PtPdSi2 in P2_1/m; PBEsol; volume of the unit cell (Z = 2) 117.8 Å³; volume per atom 14.73 Å³
tungsten dioxide in Fm-3m; HSE06; volume of the unit cell 119.0 Å³; number of atoms in the cell 12
BaVN2 in Cmce; r2SCAN; volume of the unit cell (Z = 8) 528.6 Å³
Nb2Cr2CN2 in Imm2; r2SCAN; volume of the unit cell 155.4 Å³; number of atoms in the cell 14
Pd3Te2 in P-421m; r2SCAN; volume of the unit cell (10 atoms) 223.7 Å³
As2TeSe2 in C2/m; r2SCAN; volume of the unit cell (20 atoms) 552.4 Å³
Mg4Ta2Se9 in P-3c1; SevenNet-0 (machine-learned potential); volume of the unit cell (Z = 2) 706.3 Å³
BiMnO(AsO4) in P-1; r2SCAN+U; volume of the unit cell 222.6 Å³; number of formula units Z 2